With r²SCAN+rVV10, we obtain for the tetragonal CaHI(001)/cubic BaSnO3(100) interface, coincidence cell 3 an interface separation energy of 0.300 J m⁻², a minimum distance across the interface d_min of 3.39 angstrom and an interface dipole Δ of -0.212 eV.

With r²SCAN+rVV10, we obtain for the cubic ZnSe2(100)/tetragonal KN3(001) interface an interface separation energy of 0.44 J m⁻², a minimum distance across the interface d_min of 2.24 angstrom and an interface dipole Δ of 0.53 eV.

Calculations on the cubic CsF(110)/orthorhombic CsS(101) interface, coincidence cell 2 with r²SCAN+rVV10 yield an interface separation energy of 0.446 J m⁻², a minimum distance across the interface d_min of 2.76 angstrom and an interface dipole Δ of 0.466 eV.

Calculations on the c-BN(110)/rhombohedral Sb2Te3(0001) interface with r²SCAN+rVV10 yield an interface separation energy of 0.349 J m⁻², a minimum distance across the interface d_min of 3.23 angstrom and an interface dipole Δ of 0.227 eV.

Calculations on the α-Li3N(10-10)/cubic GaAs(110) interface with r²SCAN+rVV10 yield an interface separation energy of 1.27 J m⁻², a minimum distance across the interface d_min of 1.89 angstrom and an interface dipole Δ of -1.69 eV.

With r²SCAN+rVV10, we obtain for the tetragonal GeO2(100)/γ-Sr2GeSe4(010) interface an interface separation energy of 0.584 J m⁻², a minimum distance across the interface d_min of 2.37 angstrom and an interface dipole Δ of 1.92 eV.

With r²SCAN+rVV10, we obtain for Ir(111) on a Ta-ended TaN(0001) (ε-TaN type) substrate (remark: this method failed its lab check) a work of interfacial separation per unit area of 6.74 J m⁻², an adhesion work (no more than twice the surface energy of the metal) of 5.81 J m⁻² and a Young's contact angle of 0 degrees.

With r²SCAN+rVV10, we obtain for the body-centered tetragonal In(101)/tetragonal CuAlS2(101) interface (remark: this method failed a lab check: work of separation) an interface separation energy of 0.640 J m⁻².

Calculations on Sr(111) on a GeO2(0001) (quartz type) substrate with r²SCAN+rVV10 (remark: this method failed its lab check) yield a work of interfacial separation per unit area of 3.18 J m⁻², an adhesion work (no more than twice the surface energy of the metal) of 0.86 J m⁻² and a Young's contact angle of 0 degrees.

With r²SCAN+rVV10, we obtain for P2/c ScNbO4(010) on P2/c InTaO4(010) an interface separation energy of 2.32 J m⁻², a minimum distance across the interface d_min of 2.19 angstrom and an interface dipole Δ of 0.117 eV.

With r²SCAN+rVV10, we obtain for the InSe(0001) [P-6m2]/rhombohedral KNdTe2(0001) interface an interface separation energy of 0.202 J m⁻², a minimum distance across the interface d_min of 3.21 angstrom and an interface dipole Δ of 1.81 eV.

Calculations on the cubic MgAu(110)/monoclinic Hf2Te(001) interface with r²SCAN+rVV10 yield an interface separation energy of 1.17 J m⁻², a minimum distance across the interface d_min of 2.84 angstrom and a work function difference (MgAu minus Hf2Te) of 0.76 eV.

Calculations on the c-BN(110)/tetragonal CdSnAs2(110) interface with r²SCAN+rVV10 yield an interface separation energy of 0.348 J m⁻², a minimum distance across the interface d_min of 2.29 angstrom and an interface dipole Δ of 0.566 eV.

With r²SCAN+rVV10, we obtain for the tetragonal Nb4O5(100)/bcc Nb(110) interface an interface separation energy of 3.78 J m⁻², a minimum distance across the interface d_min of 2.18 angstrom and a work function difference (Nb4O5 minus Nb) of -0.38 eV.

Calculations on W(110) on a Zr-ended orthorhombic perovskite-structured CaZrO3(010) substrate with r²SCAN+rVV10 (remark: this method failed a lab check: a work of adhesion's change between two substrates) yield a work of interfacial separation per unit area of 1.97 J m⁻², an adhesion work (no more than twice the surface energy of the metal) of 1.97 J m⁻² and a Young's contact angle of 120 degrees.

Calculations on the cubic FeCo(110)/tetragonal GeO2(110) interface with r²SCAN+rVV10 (remark: this method failed a lab check: work of separation) yield an interface separation energy of 1.85 J m⁻².

With r²SCAN+rVV10, we obtain for the orthorhombic Ag2SiO3(001)/orthorhombic Ba2ZnAs2(010) interface an interface separation energy of 2.02 J m⁻², a minimum distance across the interface d_min of 2.44 angstrom and an interface dipole Δ of 1.21 eV.

With r²SCAN+rVV10, we obtain for Pnma Ca2Si(100) on Fm-3m MgO(100) an interface separation energy of 0.51 J m⁻², a minimum distance across the interface d_min of 2.37 angstrom and an interface dipole Δ of 0.53 eV.

Calculations on the cubic MgAg(111)/orthorhombic CoAsS(010) interface with r²SCAN+rVV10 (remark: this method failed a lab check: work of separation) yield an interface separation energy of 1.38 J m⁻².

With r²SCAN+rVV10, we obtain for Ag(111) on TiN(001) (rock salt structure) a work of interfacial separation per unit area of 1.40 J m⁻², an adhesion work (no more than twice the surface energy of the metal) of 1.40 J m⁻², a Young's contact angle of 83 degrees and an interface spacing of 2.75 angstrom.

With r²SCAN+rVV10, we obtain for the hexagonal PbI2(0001)/rhombohedral MoS2(0001) interface an interface separation energy of 0.207 J m⁻², a minimum distance across the interface d_min of 3.67 angstrom and an interface dipole Δ of -0.0693 eV.

With r²SCAN+rVV10, we obtain for P63/mmc Hf3Al3C5(0001) on Pnma SrZnO2(100), fit 2 (remark: this method failed a lab check: work of separation) an interface separation energy of 1.76 J m⁻².

Calculations on the hexagonal NbN(10-10)/tetragonal Cu2ZnSnSe4(100) interface with r²SCAN+rVV10 (remark: this method failed a lab check: work of separation) yield an interface separation energy of 0.24 J m⁻².

Calculations on the orthorhombic PdGe(011)/hexagonal WC(10-11) interface with r²SCAN+rVV10 yield an interface separation energy of 2.89 J m⁻², a minimum distance across the interface d_min of 2.11 angstrom and a work function difference (PdGe minus WC) of 0.378 eV.

Calculations on the cubic TaC(100)/tetragonal BaTiO3(100) interface with r²SCAN+rVV10 (remark: this method failed a lab check: work of separation) yield an interface separation energy of 1.53 J m⁻².

With r²SCAN+rVV10, we obtain for the orthorhombic PdSi(011)/orthorhombic Rh2O3(010) interface (remark: this method failed a lab check: work of separation) an interface separation energy of 3.21 J m⁻².

With r²SCAN+rVV10, we obtain for the cubic InP(110)/tetragonal Bi2O2Se(103) interface an interface separation energy of 0.88 J m⁻², a minimum distance across the interface d_min of 2.16 angstrom and an interface dipole Δ of 0.32 eV.

Calculations on the rhombohedral Ti5Al2C3(0001)/antiperovskite Sr3BiN(110) interface with r²SCAN+rVV10 (remark: this method failed a lab check: work of separation) yield an interface separation energy of 1.02 J m⁻².

Calculations on Cmcm La3TaO7(001) on Pnma GdGaO3(001) with r²SCAN+rVV10 yield an interface separation energy of 1.86 J m⁻² and a minimum distance across the interface d_min of 2.03 angstrom.

With r²SCAN+rVV10, we obtain for P3121 Te(10-10) on Pm-3m BaZrO3(100) an interface separation energy of 0.44 J m⁻², a minimum distance across the interface d_min of 2.71 angstrom and an interface dipole Δ of 0.31 eV.

Calculations on the hexagonal Nb4AlC3(0001)/hexagonal Hf5Si3(10-10) interface with r²SCAN+rVV10 yield an interface separation energy of 4.31 J m⁻², a minimum distance across the interface d_min of 2.64 angstrom and a work function difference (Nb4AlC3 minus Hf5Si3) of 0.05 eV.

With r²SCAN+rVV10, we obtain for the triclinic Nb2Se9(010)/orthorhombic MoO3(100) interface an interface separation energy of 0.30 J m⁻², a minimum distance across the interface d_min of 2.11 angstrom and an interface dipole Δ of -1.27 eV.